DFT results

BaSr2Ti3O9 in P4/mmm, +3% biaxial strain in the (100) plane, other dimensions held by PBEsol => energy relative to the unstrained structure 26.13 meV/atom, mean in-plane stress σ∥ (positive = tensile) 11.05 GPa
C2H3BF4LiN in P21/c by r2SCAN+rVV10 => elastic stiffness C46 -3.8 GPa
Fe8Al3 intermetallic in R-3m by r2SCAN => net magnetic moment μ 1.77 μB per atom
Rh2CoGe in I4/mmm by PBEsol+SOC => computed band gap 0.00 eV